Formula & Symmetry & System & expt. & Method & Remark & Result \\
\hline
tetragonal Y2AuZn3Al4 & P-4m2 & - & - & r2SCAN meta-GGA & - & theoretical band-gap energy 0.0 eV \\
rhombohedral Cd7S6Se & R3m & arsenic substitutional on sulfur (site 2 of 6), 1-in-18 replacement & - & DFT (PBEsol) & doubtful: it relaxed to a cell whose proportions differ from the given one's by over 8% & energy of substitution 2.4 eV \\
rhombohedral Sb4S3 & R-3m & - & - & HSE06 with spin–orbit coupling & - & n_i at 300 K 2.2e+20 per cm³; n_i at 600 K 2.3e+20 per cm³; n_i at 900 K 2.4e+20 per cm³ \\
trigonal ordered Zr0.5Ti0.5NiAuAl & P3m1 & - & - & DFT-LDA & - & DOS near E_F (about ±0.2 eV) 0.507 states/eV per atom \\
inyoite (CaB3O3(OH)5·4H2O) & - & - & - & optB86b-vdW & it relaxed far from the starting structure & isotropic modulus of rigidity 16.3 GPa; isotropic modulus of elasticity E 42.3 GPa; isotropic transverse contraction ratio 0.296; second-order elastic constant C11 63.7 GPa; second-order elastic constant C12 20.5 GPa; second-order elastic constant C13 20.3 GPa \\
CsBi2CuS4 & Cmc21 & - & - & r2SCAN+rVV10 & - & centre of gravity of the occupied Cu 3d states with respect to the top of the valence band -1.70 eV; occupation n_3p per S atom 4.8; centre of gravity of the occupied S 3p states with respect to the top of the valence band -3.02 eV \\
orthorhombic La3Ir2Ga3 & Cmcm & - & - & r2SCAN meta-GGA & - & atomic volume 23 Å^3/atom \\
Al2HfO5 & Cmcm & electrons & - & HSE06 with spin–orbit coupling & - & maximum S²σ/τ at 300 K 11 ×10¹⁰ W/(m K² s); maximum S²σ/τ at 600 K 26 ×10¹⁰ W/(m K² s); maximum S²σ/τ at 900 K 39 ×10¹⁰ W/(m K² s) \\
tetragonal BaRhN & P4_2/mmc & - & - & r2SCAN meta-GGA & - & shear modulus 42.1 GPa; E-modulus 111 GPa; Poisson's ratio ν 0.31; density 6.83 g/cc; K 94.4 GPa; Ranganathan–Ostoja-Starzewski anisotropy index 2.3 \\
hexagonal MgZnY & P-62m & - & - & DFT-LDA & - & theoretical band-gap energy 0.0 eV \\
cubic Ba2PdNbO6 & Fm-3m & - & - & r2SCAN meta-GGA & - & atomic volume 14 Å^3/atom \\
tetragonal La2Pt4ZnSi3 & P-4m2 & - & - & r2SCAN meta-GGA & - & formation energy from the elements -1.1 eV/atom \\
hexagonal SnSSe & P6_3mc & 2D form, 4L & - & DFT-LDA & doubtful & surface EA 6.4 eV \\
triclinic RbK2TiCl6 & P1 & - & - & r2SCAN+U+rVV10 & - & magnetisation μ_0M 0.038 T \\
orthorhombic Co2NiGe2 & Pmma & - & - & r2SCAN meta-GGA & - & principal component of the electric field gradient at the nickel site 2.09 ×10²¹ V/m²; (V_xx − V_yy)/V_zz at the Ni site 0.61; size of the Ni NMR quadrupolar coupling C_Q 8.18 MHz; max. NQR freq. (Ni) 4.34 MHz \\
orthorhombic MnSn3Te4 & Cmmm & - & - & r2SCAN+rVV10 & - & incompressibility 49 GPa \\
orthorhombic Lu2CoB6 & Pbam & - & - & r2SCAN meta-GGA & - & logarithmic volume derivative of the magnetic moment 1.82; K 192 GPa \\
MgSiO3 & R3c & - & MgSiO3 (perovskite, Pnma): bulk modulus = 245 GPa (single crystal, 295 K, aggregate value from single-crystal moduli, Brillouin scattering) & PET-OMAD-S (machine-learned potential) & - & incompressibility 231 GPa \\
monoclinic Ag3RhF6 & C2/m & - & - & HSE06 hybrid DFT & - & theoretical minimum direct band gap 2.68 eV; theoretical E_g (with SOC) 2.65 eV \\
Cd5OS4 & I-4m2 & at 300 K & - & r2SCAN meta-GGA & - & lattice thermal conductivity (κ_l) along [100] 6.7 W/(m K); lattice contribution to the b-axis thermal conductivity 6.7 W/(m K); lattice thermal conductivity along [001] 4.4 W/(m K) \\
β-Ga1.25Al0.75O3/β-AlGaO3 heterojunction (substrate: β-Ga2O3(001)) & - & - & - & a dielectric-dependent hybrid with spin–orbit coupling & this method failed a lab check: barrier for holes & valence band offset ΔE_v (positive if lower in the second layer) 0.069 eV \\
trigonal Li2RuBr6 & P-31m & - & - & r2SCAN+rVV10 & - & VB1–VB2 splitting in the spin channel of the VBM 0.45 eV \\
RbKHgCl4 & P21/m & - & - & r2SCAN with spin–orbit coupling & - & spin splitting ΔE_VB 0.00 meV; spin-splitting coefficient α_VB 0.00 eV Å; conduction-electron spin splitting 0.00 meV; linear spin-splitting coefficient of the conduction band 0.00 eV Å \\
Cd4SSe2Te & P-4m2 & - & - & DFT (PBEsol) & - & atomic volume 29 Å^3/atom \\